DFT results

Within HSE06, a N_C-Al_C pair in diamond (C) is found to have a pairing energy for Fermi level at the valence band maximum (> 0 is attractive) of 2.20 eV, a pairing energy for Fermi level in the middle of the gap (> 0 is attractive) of 3.13 eV, a pairing energy for Fermi level at the conduction band minimum (> 0 is attractive) of 1.31 eV and a pairing energy for neutral pair from neutral constituents (> 0 is attractive) of 5.69 eV.

Within r2SCAN, CdGeO₃ perovskite (space group Pnma, #62) is found to have a one-dimensional r.m.s. amplitude of vibration of cadmium atoms at 298 K of 0.071 Å, a one-dimensional r.m.s. amplitude of vibration of germanium atoms at 298 K of 0.054 Å and a one-dimensional r.m.s. amplitude of vibration of oxygen atoms at 298 K of 0.074 Å.